Computed values

## distrontium silicide (Sr2Si) in P6_3/mmc
r²SCAN results
EFG Vzz (Si): 1.72 ×10²¹ V/m²
Si quadrupolar asymmetry parameter ηQ: 0.00

## Y2Pt9Al in Cmmm
r²SCAN results
density of states at the Fermi level with spin-orbit coupling: 0.52 per eV per atom
cohesive energy with SOC: 5.72 eV/atom

## Ba2RhAuAs2 in P-6m2
r²SCAN+rVV10 results
bulk modulus B0: 69 GPa

## A15 Nb3Ge in Pm-3n
r²SCAN results
remark: the magnetic order is undecided
maximum local magnetic moment: 0.09 μB
magnetisation μ0M: 0.09 T
magnitude of the spin polarisation P at the Fermi energy: 9 %
energy change from FM to the most stable non-FM ordering: 1 meV per magnetic atom

## Zn3BeSe4 in P-43m, Tl(Zn)
the study of a defect (r²SCAN, against HSE06's band edges) results
formation energy of the defect with the Fermi level at mid-gap, under growth conditions that favour it: 1.05 eV

## K3VMo3O13·2H2O in C2/m
r²SCAN results
hole effective mass at 7 degrees from the crystallographic c direction: 20 m_e

## BaIr2BP in I4mm
HSE results
remark: without LO-TO splitting
highest-frequency Γ mode without LO–TO splitting: 524 cm⁻¹

## Cs2PbMgBr6 in Fm-3m
r²SCAN+rVV10 results
formation energy relative to the convex hull: 27 meV atom⁻¹
cohesive energy: 3.21 eV/atom
density: 4.61 g cm⁻³
DFT+SOC formation energy: -1.642 eV/atom